Ba₂O₅W (space group C2/c, No. 15) by HSE06 => mean electron effective mass 0.75 electron masses
C₁₄H₁₈N₃OP (space group Cmc2₁, No. 36) by r2SCAN+rVV10 => mean electron effective mass 1.40 electron masses
I₆Li₂Ti (space group P-31m, No. 162) by r2SCAN+D3(BJ) (remark: doubtful) => mean electron effective mass 2.27 electron masses
Co₅CrO₁₂ (space group P-1, No. 2) by r2SCAN+U+rVV10 => mean electron effective mass 19.00 electron masses
Ba₅Ga₄Se₁₀ (space group Fmm2, No. 42) by r2SCAN+rVV10 => mean electron effective mass 0.73 electron masses
Ga5As4Sb (space group I-4) by PBEsol (remark: doubtful: the gap is so narrow that the bands may be inverted) => mean electron effective mass 0.02 electron masses
K3NiO2 (space group P41212) by r2SCAN => mean electron effective mass 11.00 electron masses
Al₂O₄Sn (space group Ama2, No. 40) by r2SCAN => mean electron effective mass 0.91 electron masses
AgF₆Rb₂Tl (space group C2/m, No. 12), -2% uniaxial strain along [100] by r2SCAN => mean electron effective mass 0.54 electron masses
CsKHgS2 (space group Cmme) by r2SCAN+rVV10 => mean electron effective mass 0.45 electron masses
AgCuSnTe₄Zn (space group I-4, No. 82) by HSE06 => mean electron effective mass 0.06 electron masses
C19H17ClO2 (space group P-1) by r2SCAN+rVV10 => mean electron effective mass 7.20 electron masses